First-principles data

Compound  Space group  Case  Functional  Remark  Formation enthalpy [eV]
Mn$_{2}$PtTi  P4/mmm, no. 123  neutral vacant Pt site, 32-atom supercell, elemental reference states  r2SCAN+rVV10  doubtful: it includes the strain energy of another functional's geometry  4.0
KRuO3  R-3  neutral K vacancy, 70-atom cell, from the pure elements  r²SCAN  doubtful: the cells may differ in a second way, such as a distortion that only some of them made, so their differences needn't come from the stated change  2.4
Dy$_{2}$K$_{3}$Te$_{6}$Y  C2/m, no. 12  neutral vacant Dy site, under dysprosium-rich conditions  r2SCAN+rVV10  -  7.4
B$_{36}$CCa$_{3}$Si$_{9}$  R3m, no. 160  neutral vacant B site, Wyckoff position 9b (0.24, 0.76, 0.44), in the B-rich limit  r²SCAN  -  3.4